Within r2SCAN with spin–orbit coupling, positive charge carriers (holes) in SrTeO₃ in P2₁/c, monoclinic (remark: The holes are so heavy that they may hop rather than move in bands, which the calculation assumes) is found to have a thermopower at 300 K for a doping level of 1e+18 cm⁻³ of 761 μV/K, a thermopower at 300 K for a doping level of 1e+19 cm⁻³ of 562 μV/K, a thermopower at 300 K for a doping level of 1e+20 cm⁻³ of 365 μV/K and a thermopower at 300 K for a doping level of 1e+21 cm⁻³ of 171 μV/K.
Holes in Ca5(PO4)3F in P63/m was studied in r2SCAN with spin–orbit coupling (remark: The holes are so heavy that they may hop rather than move in bands, which the calculation assumes), where its thermopower at 300 K for a doping level of 1e+18 cm⁻³ equals 736 μV/K, its thermopower at 300 K for a doping level of 1e+19 cm⁻³ equals 538 μV/K, its thermopower at 300 K for a doping level of 1e+20 cm⁻³ equals 340 μV/K and its thermopower at 300 K for a doping level of 1e+21 cm⁻³ equals 150 μV/K.
Positive charge carriers (holes) in SbAsTe₃ in C2/m, monoclinic was studied in r2SCAN with spin–orbit coupling (remark: The undoped crystal's own electrons and holes change the coefficient by 10 μV/K or more up to 10¹⁸ per cm³ at 300 K, up to 10¹⁹ at 600 K and up to 10²⁰ at 900 K, and the second set's often at heavier doping and lower temperature too. Those values, of which some even have their sign reversed, hang on the gap, and on giving electrons and holes the same relaxation time. r2SCAN usually makes a gap too narrow. HSE06 gives these bands a gap of 0.35 eV), where its thermopower at 300 K for a doping level of 1e+18 cm⁻³ equals 300 μV/K, its thermopower at 300 K for a doping level of 1e+19 cm⁻³ equals 201 μV/K, its thermopower at 300 K for a doping level of 1e+20 cm⁻³ equals 96 μV/K and its thermopower at 300 K for a doping level of 1e+21 cm⁻³ equals 59 μV/K.
Electrons in CsC4O3N2H4I in P-1 was studied in HSE06 with spin–orbit coupling (remark: The electrons are so heavy that they may hop rather than move in bands, which the calculation assumes), where its thermopower at 300 K for a doping level of 1e+18 cm⁻³ equals -683 μV/K, its thermopower at 300 K for a doping level of 1e+19 cm⁻³ equals -485 μV/K, its thermopower at 300 K for a doping level of 1e+20 cm⁻³ equals -286 μV/K and its thermopower at 300 K for a doping level of 1e+21 cm⁻³ equals -82 μV/K.
Within DFT-HSE06, positive charge carriers (holes) in SmMgIn in P6̄2m, hexagonal is found to have a thermopower at 300 K for a doping level of 1e+18 cm⁻³ of -11 μV/K, a thermopower at 300 K for a doping level of 1e+19 cm⁻³ of -11 μV/K, a thermopower at 300 K for a doping level of 1e+20 cm⁻³ of -10 μV/K and a thermopower at 300 K for a doping level of 1e+21 cm⁻³ of 19 μV/K.
Positive charge carriers (holes) in In₃(BF₄)F₂ in Cmcm, orthorhombic was studied in HSE06 with spin–orbit coupling, where its thermopower at 300 K for a doping level of 1e+18 cm⁻³ equals 565 μV/K, its thermopower at 300 K for a doping level of 1e+19 cm⁻³ equals 367 μV/K, its thermopower at 300 K for a doping level of 1e+20 cm⁻³ equals 176 μV/K and its thermopower at 300 K for a doping level of 1e+21 cm⁻³ equals 40 μV/K.
Electron transport in SrTiO₃ in P4mm, tetragonal was studied in HSE06 with spin–orbit coupling, where its thermopower at 300 K for a doping level of 1e+18 cm⁻³ equals -508 μV/K, its thermopower at 300 K for a doping level of 1e+19 cm⁻³ equals -314 μV/K, its thermopower at 300 K for a doping level of 1e+20 cm⁻³ equals -154 μV/K and its thermopower at 300 K for a doping level of 1e+21 cm⁻³ equals -74 μV/K.
Within r2SCAN with spin–orbit coupling, electron transport in Ba₂HoTaO₆ in I4/m, tetragonal is found to have a thermopower at 300 K for a doping level of 1e+18 cm⁻³ of -545 μV/K, a thermopower at 300 K for a doping level of 1e+19 cm⁻³ of -351 μV/K, a thermopower at 300 K for a doping level of 1e+20 cm⁻³ of -184 μV/K and a thermopower at 300 K for a doping level of 1e+21 cm⁻³ of -74 μV/K.